DFT results

Task: estimate the PBE result for NbAl2 [P6/mmm].
Answer: DOS near E_F (about ±0.2 eV) 0.629 states/eV per atom and average band velocity magnitude at E_F 4.122 10⁵ m/s

Task: estimate the r2SCAN result for WC-type VN.
Answer: DOS near E_F (about ±0.2 eV) 0.122 states/eV per atom

Q: What does AM05 give for fluorite-type CoSi2 [Fm-3m] (at 2 GPa)?
A: The DOS near E_F (about ±0.2 eV) is 0.333 states/eV per atom, the average band velocity magnitude at E_F is 7.615 10⁵ m/s, the polarization-averaged intraband plasma energy is 6.518 eV and the orientation-averaged ρλ product is 9.132 10⁻¹⁶ Ω m².
Experimentally, CoSi2 (Fm-3m) at ambient pressure has a plasma energy of 5.8 eV (optical).

Q: What does LDA give for alpha-Sn [Fd-3m] (-3% biaxial strain in the (001) plane, other dimensions held)?
A: The DOS near E_F (about ±0.2 eV) is 0.033 states/eV per atom, the strain energy E_s is 20.90 meV per atom and the average in-plane stress (tensile positive) is -3.528 GPa.

Task: estimate the PW91 result for B1 HfN.
Answer: DOS near E_F (about ±0.2 eV) 0.312 states/eV per atom, average band velocity magnitude at E_F 10.65 10⁵ m/s, arithmetic mean of the Voigt and Reuss shear moduli 157.3 GPa, E_VRH 395.4 GPa, elastic tensor component C11 587.3 GPa and elastic tensor component C12 113.1 GPa
Measurements on HfN (Fm-3m) find a shear modulus of 202 GPa (cubic), a Young's modulus of 464 GPa (NaCl type), a C11 of 679 GPa (rock salt) and a C12 of 119 GPa (rock salt).

Q: What does PBEsol give for HfMoN [P3m1] (lattice parameters set to HfMoC values)?
A: The DOS near E_F (about ±0.2 eV) is 0.342 states/eV per atom, the average band velocity magnitude at E_F is 5.671 10⁵ m/s, the polarization-averaged intraband plasma energy is 4.637 eV, the ħω_p,ab is 4.480 eV, the unscreened plasma frequency along c is 4.936 eV and the orientation-averaged ρλ product is 13.95 10⁻¹⁶ Ω m².

Q: What does LDA give for ordered Mo0.5W0.5Si2 [Cmmm] (remark: doubtful)?
A: The DOS near E_F (about ±0.2 eV) is 0.086 states/eV per atom.

Q: What does r2SCAN+SOC give for WSiC2 [P-4m2]?
A: The DOS near E_F (about ±0.2 eV) is 0.411 states/eV per atom.

Q: What does LDA+SOC give for L12 TaIr3 [Pm-3m]?
A: The DOS near E_F (about ±0.2 eV) is 0.390 states/eV per atom and the average band velocity magnitude at E_F is 5.776 10⁵ m/s.

Task: estimate the LDA result for LiRuIn2 [Fm-3m].
Answer: DOS near E_F (about ±0.2 eV) 0.477 states/eV per atom and average band velocity magnitude at E_F 6.633 10⁵ m/s

Q: What does r2SCAN give for ZrNb3C4 [Pmmm]?
A: The DOS near E_F (about ±0.2 eV) is 0.344 states/eV per atom.

Task: estimate the PBEsol result for InGaNSb [R3m].
Answer: DOS near E_F (about ±0.2 eV) 0.212 states/eV per atom, polarization-averaged intraband plasma energy 3.016 eV, ħω_p,ab 3.380 eV, orientation-averaged ρλ product 34.01 10⁻¹⁶ Ω m² and resistivity–mean free path product in the basal plane 28.73 10⁻¹⁶ Ω m²

Task: estimate the LDA result for B19 WIr [Pmma].
Answer: DOS near E_F (about ±0.2 eV) 0.609 states/eV per atom and average band velocity magnitude at E_F 5.902 10⁵ m/s

Task: estimate the LDA result for Ta3Co3Ge2Si [P-6].
Answer: DOS near E_F (about ±0.2 eV) 0.789 states/eV per atom

Task: estimate the PBE result for SbIn [Pm-3m] (lattice parameters set to RhIn values) (remark: doubtful).
Answer: DOS near E_F (about ±0.2 eV) 0.382 states/eV per atom

Q: What does r2SCAN give for VZrTiN3 [I4mm] (lattice parameters set to HfZrTiN3 values)?
A: The DOS near E_F (about ±0.2 eV) is 0.479 states/eV per atom, the spin polarization ratio near the Fermi energy is 34.96 % and the max. atomic spin moment m_s is 1.960 Bohr magnetons.

Q: What does PBEsol+SOC give for rutile-type IrO2 (external pressure of 4.5 GPa)?
A: The DOS near E_F (about ±0.2 eV) is 0.443 states/eV per atom.

Q: What does PBE give for L11 PtCu [R-3m]?
A: The DOS near E_F (about ±0.2 eV) is 0.418 states/eV per atom, the average band velocity magnitude at E_F is 7.492 10⁵ m/s, the polarization-averaged intraband plasma energy is 7.111 eV, the ħω_p,ab is 7.959 eV, the unscreened plasma frequency along c is 4.999 eV and the orientation-averaged ρλ product is 7.997 10⁻¹⁶ Ω m².

Q: What does LDA give for α-Ti (external pressure of 5 GPa)?
A: The DOS near E_F (about ±0.2 eV) is 1.014 states/eV per atom and the average band velocity magnitude at E_F is 2.666 10⁵ m/s.

Task: estimate the PBEsol result for body-centered cubic V.
Answer: DOS near E_F (about ±0.2 eV) 1.708 states/eV per atom, average band velocity magnitude at E_F 4.102 10⁵ m/s, polarization-averaged intraband plasma energy 8.446 eV and orientation-averaged ρλ product 3.358 10⁻¹⁶ Ω m²
When V (Im-3m) is measured, the plasma energy is 5.2 eV.

Q: What does PBEsol give for fcc Ca (under biaxial strain of -3% in the (001) plane)?
A: The DOS near E_F (about ±0.2 eV) is 1.271 states/eV per atom, the average band velocity magnitude at E_F is 3.530 10⁵ m/s, the polarization-averaged intraband plasma energy is 3.926 eV, the ħω_p,ab is 3.948 eV, the unscreened plasma frequency along c is 3.883 eV and the orientation-averaged ρλ product is 12.21 10⁻¹⁶ Ω m².

Task: estimate the r2SCAN result for LiNiBC [P4/nmm].
Answer: DOS near E_F (about ±0.2 eV) 0.623 states/eV per atom

Task: estimate the r2SCAN result for LiIrGa2 [Fm-3m] (at 6 GPa).
Answer: DOS near E_F (about ±0.2 eV) 0.335 states/eV per atom and average band velocity magnitude at E_F 8.999 10⁵ m/s

Q: What does PBE give for L12 PtFe3 [Pm-3m]?
A: The DOS near E_F (about ±0.2 eV) is 1.053 states/eV per atom, the average band velocity magnitude at E_F is 2.972 10⁵ m/s, the spin polarization ratio near the Fermi energy is -67.46 % and the max. atomic spin moment m_s is 2.767 Bohr magnetons.
As measured, PtFe3 (Pm-3m) has an ordered moment of 2.7 μB (Cu3Au type, for Fe, 4.2 K, atomically ordered).

Q: What does optB88-vdW give for Li2AuSn [F-43m]?
A: The DOS near E_F (about ±0.2 eV) is 0.258 states/eV per atom and the average band velocity magnitude at E_F is 10.45 10⁵ m/s.

Q: What does LDA give for a (110) slab of C49 ZrSi2 (10.7 Å thin film)?
A: The DOS near E_F (about ±0.2 eV) is 0.368 states/eV per atom.

Q: What does PBE give for TiP [P63/mmc]?
A: The DOS near E_F (about ±0.2 eV) is 0.763 states/eV per atom.

Task: estimate the PBE result for YAuSn [P63mc] (lattice parameters set to YAuGe values).
Answer: DOS near E_F (about ±0.2 eV) 0.155 states/eV per atom

Task: estimate the LAK result for B2 CoAl.
Answer: DOS near E_F (about ±0.2 eV) 0.333 states/eV per atom and average band velocity magnitude at E_F 3.014 10⁵ m/s

Task: estimate the PBEsol+SOC result for NbRuRhAl [P4mm].
Answer: DOS near E_F (about ±0.2 eV) 0.643 states/eV per atom and average band velocity magnitude at E_F 3.979 10⁵ m/s

Q: What does r2SCAN give for β-MoB2 [R-3m] (under biaxial strain of +0.5% in the (0001) plane)?
A: The DOS near E_F (about ±0.2 eV) is 0.298 states/eV per atom, the polarization-averaged intraband plasma energy is 6.215 eV, the ħω_p,ab is 5.509 eV, the unscreened plasma frequency along c is 7.429 eV, the orientation-averaged ρλ product is 9.056 10⁻¹⁶ Ω m² and the resistivity–mean free path product in the basal plane is 10.74 10⁻¹⁶ Ω m².

Q: What does WC give for purple plague (AuAl2) (+2% equibiaxial strain in (001), other strain components zero)?
A: The DOS near E_F (about ±0.2 eV) is 0.309 states/eV per atom and the average band velocity magnitude at E_F is 10.76 10⁵ m/s.